According to AMSET without the carriers' screening of phonons (r²SCAN's bands fitted to HSE06's, with spin-orbit coupling), chalcopyrite Ga2AsP has a fraction of hole scattering due to polar phonons in the pure crystal at 600 K of 87 %, a ratio of the maximum p-type power factor along the best axis to the worst-axis power factor at the same carrier concentration (AMSET, 600 K) of 1.0, a (S²σ)_max for hole doping along the highest-PF axis (AMSET, T = 600 K) of 43.2 μW/(cm K²), an AMSET electrical conductivity at 600 K for a hole concentration of 10¹⁹ cm⁻³ of 101 S/cm and a μh (p = 10¹⁹ cm⁻³, 600 K, AMSET) of 63 cm² V⁻¹ s⁻¹.
At the AMSET without the carriers' screening of phonons (r²SCAN's bands fitted to HSE06's, with spin-orbit coupling) level, Cd5OS4 [I-4m2] shows a fraction of hole scattering due to polar phonons in the pure crystal at 600 K of 91 %, a ratio of the maximum p-type power factor along the best axis to the worst-axis power factor at the same carrier concentration (AMSET, 600 K) of 4.6, a (S²σ)_max for hole doping along the highest-PF axis (AMSET, T = 600 K) of 10.3 μW/(cm K²), an AMSET electrical conductivity at 600 K for a hole concentration of 10¹⁹ cm⁻³ of 5 S/cm and a μh (p = 10¹⁹ cm⁻³, 600 K, AMSET) of 3 cm² V⁻¹ s⁻¹.